Computed values

Calculations on TiTaCu2Si4 (P4mm) with r²SCAN yield a nearest-neighbour bond length d(Cu–Si) of 2.39 Å, a shortest Si–Si distance of 2.52 Å, a nearest-neighbour bond length d(Ti–Si) of 2.61 Å and a nearest-neighbour bond length d(Ta–Si) of 2.65 Å.

Calculations on monoclinic yttrium manganate (P2<sub>1</sub>/c) with r²SCAN+U yield a nearest-neighbour bond length d(Mn–O) of 1.92 Å and a nearest-neighbour bond length d(Y–O) of 2.22 Å.

With r²SCAN+U, we obtain for monoclinic indium uranium bromide InUBr<sub>5</sub> (C2/c) a nearest-neighbour bond length d(U–Br) of 2.73 Å and a nearest-neighbour bond length d(In–Br) of 3.26 Å.

Calculations on Sr3Ca2Au2 (C2/m) with r²SCAN yield a nearest-neighbour bond length d(Ca–Au) of 3.00 Å and a nearest-neighbour bond length d(Sr–Au) of 3.28 Å.

With r²SCAN+rVV10, we obtain for monoclinic C<sub>3</sub>H<sub>2</sub>N<sub>2</sub>O<sub>3</sub> (P2<sub>1</sub>/c) a nearest-neighbour bond length d(H–N) of 1.03 Å and a nearest-neighbour bond length d(C–O) of 1.21 Å.

Calculations on tetragonal Ba<sub>2</sub>FeO<sub>3</sub>Br (P4/nmm) with r²SCAN+U+rVV10 yield a nearest-neighbour bond length d(Fe–O) of 1.89 Å, a nearest-neighbour bond length d(Ba–O) of 2.68 Å and a nearest-neighbour bond length d(Ba–Br) of 3.22 Å.

Calculations on tetragonal V-Rh-Ga compound V<sub>5</sub>RhGa<sub>2</sub> (P-4m2) with r²SCAN yield a shortest V–V distance of 2.32 Å, a nearest-neighbour bond length d(V–Rh) of 2.40 Å and a nearest-neighbour bond length d(V–Ga) of 2.63 Å.

With r²SCAN, we obtain for monoclinic cesium sodium thorium oxide Cs<sub>2</sub>Na<sub>2</sub>ThO<sub>4</sub> (C2/m) a nearest-neighbour bond length d(Th–O) of 2.29 Å, a nearest-neighbour bond length d(Na–O) of 2.31 Å and a nearest-neighbour bond length d(Cs–O) of 2.92 Å.

Calculations on tetragonal Bi<sub>2</sub>ThO<sub>4</sub>Se (P4/mmm) with r²SCAN yield a nearest-neighbour bond length d(Bi–O) of 2.33 Å, a nearest-neighbour bond length d(Th–O) of 2.41 Å and a nearest-neighbour bond length d(Bi–Se) of 3.33 Å.

Calculations on monoclinic C<sub>2</sub>H<sub>4</sub>O<sub>6</sub>P<sub>2</sub>Sn<sub>2</sub> (P2<sub>1</sub>/c) with r²SCAN+rVV10 yield a nearest-neighbour bond length d(H–C) of 1.10 Å, a nearest-neighbour bond length d(P–O) of 1.53 Å and a nearest-neighbour bond length d(Sn–O) of 2.11 Å.

With r²SCAN+U, we obtain for K3Np2O7 (P-1) a nearest-neighbour bond length d(Np–O) of 1.92 Å and a nearest-neighbour bond length d(K–O) of 2.65 Å.

With r²SCAN, we obtain for monoclinic zirconium nickel germanide Zr<sub>2</sub>Ni<sub>2</sub>Ge (C2/c) a nearest-neighbour bond length d(Ni–Ge) of 2.38 Å and a nearest-neighbour bond length d(Zr–Ni) of 2.74 Å.

With r²SCAN, we obtain for SrPdZn2 (R3m) a nearest-neighbour bond length d(Pd–Zn) of 2.55 Å, a shortest Zn–Zn distance of 2.61 Å and a nearest-neighbour bond length d(Sr–Zn) of 3.07 Å.

Calculations on monoclinic antimony sesquioxide (P2<sub>1</sub>/c) with r²SCAN yield a nearest-neighbour bond length d(Sb–O) of 1.95 Å.

With r²SCAN, we obtain for Ba3GaN3 (P63/m) a nearest-neighbour bond length d(Ga–N) of 1.91 Å and a nearest-neighbour bond length d(Ba–N) of 2.67 Å.

Calculations on hexagonal KAs<sub>4</sub>O<sub>6</sub>I (P6/mmm) with r²SCAN+rVV10 yield a nearest-neighbour bond length d(As–O) of 1.81 Å, a nearest-neighbour bond length d(K–O) of 3.08 Å and a nearest-neighbour bond length d(As–I) of 3.62 Å.

Calculations on La3YNi8 (R3m) with r²SCAN yield a shortest Ni–Ni distance of 2.53 Å, a nearest-neighbour bond length d(La–Ni) of 2.97 Å and a nearest-neighbour bond length d(Y–Ni) of 2.98 Å.

With r²SCAN+rVV10, we obtain for monoclinic Ba<sub>3</sub>NCl<sub>3</sub> (C2/m) a nearest-neighbour bond length d(Ba–N) of 2.36 Å and a nearest-neighbour bond length d(Ba–Cl) of 3.07 Å.

Calculations on monoclinic zirconium manganese silicide Zr<sub>3</sub>Mn<sub>8</sub>Si (Cm) with r²SCAN yield a shortest Mn–Mn distance of 2.47 Å, a nearest-neighbour bond length d(Mn–Si) of 2.84 Å and a nearest-neighbour bond length d(Zr–Mn) of 2.86 Å.

Calculations on orthorhombic Sr<sub>2</sub>ZnSbAs (Cmc2<sub>1</sub>) with r²SCAN+rVV10 yield a nearest-neighbour bond length d(Zn–As) of 2.43 Å, a nearest-neighbour bond length d(Zn–Sb) of 2.63 Å and a nearest-neighbour bond length d(Sr–As) of 3.16 Å.

Calculations on orthorhombic cobalt arsenide Co<sub>7</sub>As<sub>4</sub> (Amm2) with r²SCAN yield a nearest-neighbour bond length d(Co–As) of 2.24 Å.

With r²SCAN+U, we obtain for orthorhombic barium yttrium chromium oxide BaYCrO<sub>4</sub> (Pnma) a nearest-neighbour bond length d(Cr–O) of 1.87 Å, a nearest-neighbour bond length d(Y–O) of 2.24 Å and a nearest-neighbour bond length d(Ba–O) of 2.65 Å.

Calculations on C22H29BO4 (P1) with r²SCAN+rVV10 yield a nearest-neighbour bond length d(C–H) of 1.08 Å, a nearest-neighbour bond length d(C–O) of 1.21 Å, a nearest-neighbour bond length d(B–O) of 1.37 Å and a shortest C–C distance of 1.37 Å.

With r²SCAN, we obtain for orthorhombic Pd-Zn compound Pd<sub>3</sub>Zn<sub>5</sub> (Cmmm) a nearest-neighbour bond length d(Pd–Zn) of 2.57 Å.

With r²SCAN, we obtain for monoclinic erbium cobalt germanide Er<sub>3</sub>Co<sub>2</sub>Ge<sub>4</sub> (C2/m) a nearest-neighbour bond length d(Co–Ge) of 2.34 Å, a nearest-neighbour bond length d(Er–Co) of 2.85 Å and a nearest-neighbour bond length d(Er–Ge) of 2.93 Å.

With r²SCAN, we obtain for hexagonal Cu-Ga compound Cu<sub>5</sub>Ga (P-62m) a shortest Cu–Cu distance of 2.55 Å and a nearest-neighbour bond length d(Cu–Ga) of 2.56 Å.

Calculations on orthorhombic La-Co-Ag compound La<sub>7</sub>Co<sub>2</sub>Ag<sub>2</sub> (Imm2) with r²SCAN yield a nearest-neighbour bond length d(La–Co) of 2.83 Å and a nearest-neighbour bond length d(La–Ag) of 3.25 Å.

Calculations on rhombohedral Y<sub>2</sub>CBr<sub>2</sub> (R-3m) with r²SCAN+rVV10 yield a nearest-neighbour bond length d(Y–C) of 2.54 Å and a nearest-neighbour bond length d(Y–Br) of 2.89 Å.

Calculations on orthorhombic lanthanum indium antimonide La<sub>6</sub>In<sub>5</sub>Sb (Immm) with r²SCAN yield a nearest-neighbour bond length d(La–In) of 3.33 Å and a nearest-neighbour bond length d(La–Sb) of 3.37 Å.

Calculations on tetragonal thallium americium molybdenum oxide TlAmMo<sub>2</sub>O<sub>8</sub> (P4/nnc) with r²SCAN yield a nearest-neighbour bond length d(Mo–O) of 1.77 Å, a nearest-neighbour bond length d(Am–O) of 2.44 Å and a nearest-neighbour bond length d(Tl–O) of 3.04 Å.

With r²SCAN, we obtain for cubic dysprosium technetium oxide Dy<sub>2</sub>Tc<sub>2</sub>O<sub>7</sub> (Fd-3m) a nearest-neighbour bond length d(Tc–O) of 2.01 Å and a nearest-neighbour bond length d(Dy–O) of 2.21 Å.

Calculations on monoclinic sodium silver neptunium sulfide Na<sub>2</sub>Ag<sub>2</sub>NpS<sub>4</sub> (C2/m) with r²SCAN yield a nearest-neighbour bond length d(Ag–S) of 2.48 Å, a nearest-neighbour bond length d(Np–S) of 2.72 Å and a nearest-neighbour bond length d(Na–S) of 2.86 Å.